Computed values

At the HSE06+SOC level, AlN/In0.0625Al0.1875Ga0.75N on AlN(0001) (remark: this method failed a lab check: barrier for holes) shows a valence band step from the second layer to the first layer of -0.842 eV.
At the a dielectric-dependent hybrid+SOC level, the K₀.₅Ag₀.₅Ta₀.₅Nb₀.₅O₃–CaZrO₃ heterointerface on a (001) CaZrO₃ substrate shows a valence band step from the second layer to the first layer of 0.700 eV, a calculated energy gap of the first layer of 3.090 eV and a calculated energy gap of the second layer of 6.155 eV.
According to HSE06+SOC, the Ga₀.₉₃₇₅Al₀.₀₆₂₅N–Ga₀.₅Al₀.₅N heterointerface on a (0001) GaN substrate (remark: this method failed a lab check: barrier for holes) has a valence band step from the second layer to the first layer of 0.284 eV.
According to HSE06+SOC, GaN/In0.0625Al0.5625Ga0.375N on GaN(10−10) (remark: this method failed a lab check: barrier for holes) has a valence band step from the second layer to the first layer of 0.219 eV.
According to a dielectric-dependent hybrid+SOC, the Pb₀.₅Sr₀.₅TiO₃–NaNbO₃ heterointerface on a (001) KTa₀.₅Nb₀.₅O₃ substrate has a valence band step from the second layer to the first layer of 0.870 eV, a calculated energy gap of the first layer of 2.620 eV and a calculated energy gap of the second layer of 3.141 eV.
At the a dielectric-dependent hybrid+SOC level, the YIn₀.₇₅Sc₀.₂₅O₃–SrTiO₃ heterointerface on a (001) Sr₀.₅Pb₀.₅TiO₃ substrate shows a valence band step from the second layer to the first layer of -0.168 eV, a calculated energy gap of the first layer of 5.51 eV and a calculated energy gap of the second layer of 3.44 eV.
At the a dielectric-dependent hybrid+SOC level, the CaSnO₃–Pb₀.₅Ca₀.₅ZrO₃ heterointerface on a (001) CaSnO₃ substrate shows a valence band step from the second layer to the first layer of -1.824 eV, a calculated energy gap of the first layer of 4.986 eV and a calculated energy gap of the second layer of 4.290 eV.
According to HSE06+SOC, the In₀.₇₅Al₀.₂₅As₀.₃₁₂₅P₀.₁₂₅Sb₀.₅₆₂₅–Mg₀.₆₈₇₅Zn₀.₃₁₂₅Te heterointerface on a (110) MgSe₀.₁₈₇₅Te₀.₈₁₂₅ substrate has a valence band step from the second layer to the first layer of 1.04 eV, a calculated energy gap of the first layer of 0.211 eV and a calculated energy gap of the second layer of 2.53 eV.
At the HSE06+SOC level, the In₀.₄₃₇₅Ga₀.₅₆₂₅As₀.₃₁₂₅Sb₀.₆₈₇₅–Al₀.₄₃₇₅In₀.₅₆₂₅Sb heterointerface on a (001) InAs₀.₅₆₂₅Sb₀.₄₃₇₅ substrate (remark: a layer has next to no gap) shows a valence band step from the second layer to the first layer of 0.124 eV and a calculated energy gap of the second layer of 0.916 eV.
At the a dielectric-dependent hybrid+SOC level, the β-Al₀.₅In₀.₂₅Ga₁.₂₅O₃–β-AlGa₀.₇₅In₀.₂₅O₃ heterointerface on a (−201) β-Ga₂O₃ substrate (remark: this method failed a lab check: barrier for holes) shows a valence band step from the second layer to the first layer of 0.212 eV.
At the a dielectric-dependent hybrid+SOC level, the KSb0.75Ta0.25O3–LaSc0.5Al0.5O3 heterointerface on a (001) KSb0.75Ta0.25O3 substrate shows a valence band step from the second layer to the first layer of -0.617 eV, a calculated energy gap of the first layer of 3.131 eV and a calculated energy gap of the second layer of 6.272 eV.
According to HSE06+SOC, GaAs/Zn0.875Mg0.125Se on GaAs(110) has a valence band step from the second layer to the first layer of 1.046 eV, a calculated energy gap of the first layer of 1.304 eV and a calculated energy gap of the second layer of 2.425 eV.